Calculated properties

Q: What does r2SCAN give for AgGe2As3 (Cc) (at 600 K)?
A: The frequency at 50% cumulative lattice thermal conductivity is 29 cm⁻¹ and the frequency at 90% cumulative lattice thermal conductivity is 98 cm⁻¹.

Task: estimate the r2SCAN+U result for monoclinic Ni2O(SO4) (C2/m, monoclinic) (calculated at 300 K).
Answer: frequency at 50% cumulative lattice thermal conductivity 57 cm⁻¹ and frequency at 90% cumulative lattice thermal conductivity 284 cm⁻¹

Q: What does r2SCAN+rVV10 give for Ag2MgGeSe4 (I-4) (at 300 K)?
A: The frequency at 50% cumulative lattice thermal conductivity is 34 cm⁻¹ and the frequency at 90% cumulative lattice thermal conductivity is 103 cm⁻¹.

Task: estimate the r2SCAN+rVV10 result for LiCaBi (Pnma) (at 600 K).
Answer: frequency at 50% cumulative lattice thermal conductivity 38 cm⁻¹ and frequency at 90% cumulative lattice thermal conductivity 71 cm⁻¹

Task: estimate the r2SCAN result for trigonal BaRuSbO6 (P312, trigonal) (calculated at 300 K).
Answer: frequency at 50% cumulative lattice thermal conductivity 66 cm⁻¹ and frequency at 90% cumulative lattice thermal conductivity 256 cm⁻¹

Q: What does r2SCAN+rVV10 give for monoclinic SiTe2 (silicon ditelluride) (P2_1/c, monoclinic) (calculated at 600 K)?
A: The frequency at 50% cumulative lattice thermal conductivity is 27 cm⁻¹ and the frequency at 90% cumulative lattice thermal conductivity is 110 cm⁻¹.

Task: estimate the r2SCAN+rVV10 result for orthorhombic Ba2MnAs2 (Ibam, orthorhombic) (calculated at 300 K).
Answer: frequency at 50% cumulative lattice thermal conductivity 37 cm⁻¹ and frequency at 90% cumulative lattice thermal conductivity 91 cm⁻¹

Task: estimate the r2SCAN result for cubic SrGd2O4 (Fd-3m, cubic) (calculated at 300 K).
Answer: frequency at 50% cumulative lattice thermal conductivity 43 cm⁻¹ and frequency at 90% cumulative lattice thermal conductivity 107 cm⁻¹

Q: What does r2SCAN give for orthorhombic Ni5Al3 (Cmmm, orthorhombic) (calculated at 300 K)?
A: The frequency at 50% cumulative lattice thermal conductivity is 101 cm⁻¹ and the frequency at 90% cumulative lattice thermal conductivity is 178 cm⁻¹.

Q: What does r2SCAN give for ZnInPS (R3m) (at 600 K)?
A: The frequency at 50% cumulative lattice thermal conductivity is 41 cm⁻¹ and the frequency at 90% cumulative lattice thermal conductivity is 89 cm⁻¹.

Task: estimate the r2SCAN+rVV10 result for MgHgSe2 (Cm) (at 300 K).
Answer: frequency at 50% cumulative lattice thermal conductivity 34 cm⁻¹ and frequency at 90% cumulative lattice thermal conductivity 93 cm⁻¹

Task: estimate the r2SCAN result for cubic Ho2O3 (holmium oxide) (Ia-3, cubic) (calculated at 600 K).
Answer: frequency at 50% cumulative lattice thermal conductivity 47 cm⁻¹ and frequency at 90% cumulative lattice thermal conductivity 118 cm⁻¹

Task: estimate the r2SCAN result for monoclinic Cu2HfTe2Se (C2/m, monoclinic) (calculated at 600 K).
Answer: frequency at 50% cumulative lattice thermal conductivity 27 cm⁻¹ and frequency at 90% cumulative lattice thermal conductivity 61 cm⁻¹

Task: estimate the r2SCAN+U result for VP2O7 (Fdd2) (at 300 K).
Answer: frequency at 50% cumulative lattice thermal conductivity 73 cm⁻¹ and frequency at 90% cumulative lattice thermal conductivity 434 cm⁻¹

Task: estimate the r2SCAN result for monoclinic Sr2Al2GeO7 (P2_1, monoclinic) (calculated at 300 K).
Answer: frequency at 50% cumulative lattice thermal conductivity 51 cm⁻¹ and frequency at 90% cumulative lattice thermal conductivity 177 cm⁻¹

Q: What does r2SCAN+rVV10 give for orthorhombic Ca2SiSe4 (Pnma, orthorhombic) (calculated at 600 K)?
A: The frequency at 50% cumulative lattice thermal conductivity is 35 cm⁻¹ and the frequency at 90% cumulative lattice thermal conductivity is 110 cm⁻¹.

Q: What does r2SCAN give for MgHfWO6 (P42nm) (at 300 K)?
A: The frequency at 50% cumulative lattice thermal conductivity is 65 cm⁻¹ and the frequency at 90% cumulative lattice thermal conductivity is 186 cm⁻¹.

Task: estimate the r2SCAN+U result for rhombohedral MgMnGa2O6 (R3, rhombohedral) (calculated at 600 K).
Answer: frequency at 50% cumulative lattice thermal conductivity 84 cm⁻¹ and frequency at 90% cumulative lattice thermal conductivity 175 cm⁻¹

Task: estimate the r2SCAN result for CdZnO2 (Pna21) (at 300 K).
Answer: frequency at 50% cumulative lattice thermal conductivity 52 cm⁻¹ and frequency at 90% cumulative lattice thermal conductivity 146 cm⁻¹

Q: What does r2SCAN give for tetragonal KBS2O8 (P4/ncc, tetragonal) (calculated at 300 K)?
A: The frequency at 50% cumulative lattice thermal conductivity is 65 cm⁻¹ and the frequency at 90% cumulative lattice thermal conductivity is 556 cm⁻¹.

Task: estimate the r2SCAN result for half-Heusler ScPdBi (F-43m, cubic) (calculated at 300 K).
Answer: frequency at 50% cumulative lattice thermal conductivity 42 cm⁻¹ and frequency at 90% cumulative lattice thermal conductivity 85 cm⁻¹

Q: What does r2SCAN give for monoclinic LiHoO2 (P2_1/c, monoclinic) (calculated at 300 K)?
A: The frequency at 50% cumulative lattice thermal conductivity is 56 cm⁻¹ and the frequency at 90% cumulative lattice thermal conductivity is 166 cm⁻¹.

Q: What does r2SCAN give for monoclinic Cu2Ge3O8 (C2/m, monoclinic) (calculated at 300 K)?
A: The frequency at 50% cumulative lattice thermal conductivity is 75 cm⁻¹ and the frequency at 90% cumulative lattice thermal conductivity is 193 cm⁻¹.

Q: What does r2SCAN+U give for tetragonal Sr3MnTiO7 (I4mm, tetragonal) (calculated at 600 K)?
A: The frequency at 50% cumulative lattice thermal conductivity is 90 cm⁻¹ and the frequency at 90% cumulative lattice thermal conductivity is 386 cm⁻¹.

Q: What does r2SCAN give for Zn2AlAsO6 (C2/c) (at 300 K)?
A: The frequency at 50% cumulative lattice thermal conductivity is 60 cm⁻¹ and the frequency at 90% cumulative lattice thermal conductivity is 135 cm⁻¹.

Q: What does r2SCAN+U give for HTB-iron(III) fluoride (Cmcm, orthorhombic) (calculated at 600 K)?
A: The frequency at 50% cumulative lattice thermal conductivity is 88 cm⁻¹ and the frequency at 90% cumulative lattice thermal conductivity is 366 cm⁻¹.

Task: estimate the r2SCAN result for tetragonal Ti3Ni4Bi4 (I-42m, tetragonal) (calculated at 600 K).
Answer: frequency at 50% cumulative lattice thermal conductivity 44 cm⁻¹ and frequency at 90% cumulative lattice thermal conductivity 88 cm⁻¹

Task: estimate the r2SCAN result for monoclinic Pr3AsS5Cl2 (Cc, monoclinic) (calculated at 600 K).
Answer: frequency at 50% cumulative lattice thermal conductivity 33 cm⁻¹ and frequency at 90% cumulative lattice thermal conductivity 100 cm⁻¹

Q: What does r2SCAN give for rhombohedral RhF3 (rhodium trifluoride) (R-3c, rhombohedral) (calculated at 600 K)?
A: The frequency at 50% cumulative lattice thermal conductivity is 81 cm⁻¹ and the frequency at 90% cumulative lattice thermal conductivity is 165 cm⁻¹.

Task: estimate the r2SCAN result for triclinic PtRhF6 (P-1, triclinic) (calculated at 600 K).
Answer: frequency at 50% cumulative lattice thermal conductivity 66 cm⁻¹ and frequency at 90% cumulative lattice thermal conductivity 164 cm⁻¹

Q: What does r2SCAN+rVV10 give for orthorhombic BaTm2S4 (Pnma, orthorhombic) (calculated at 600 K)?
A: The frequency at 50% cumulative lattice thermal conductivity is 43 cm⁻¹ and the frequency at 90% cumulative lattice thermal conductivity is 105 cm⁻¹.

Task: estimate the r2SCAN+U result for monoclinic manganese metagermanate (calculated at 600 K).
Answer: frequency at 50% cumulative lattice thermal conductivity 64 cm⁻¹ and frequency at 90% cumulative lattice thermal conductivity 204 cm⁻¹